- V5IrBeSi [Pmm2], no spin: r²SCAN formation energy -0.48 eV per atom
- CaSnO3 [Pnma]: r²SCANh formation energy -2.50 eV per atom
- YbBi₂O₄I [P4/mmm]: r²SCAN formation energy -1.95 eV per atom
- Cs₂Po [P4/nmm]: r²SCAN+rVV10 formation energy -1.09 eV per atom
- Zr₂TiTe₂ [I4/mmm]: r²SCAN+D4 formation energy -0.81 eV per atom
- LiNi2FeO4 [Cmmm]: r²SCAN+U formation energy -1.58 eV per atom
- Zr₂Ir [Pnma]: r²SCAN formation energy -0.77 eV per atom
- Ti3Nb2Ni9In5 [C2]: r²SCAN formation energy -0.28 eV per atom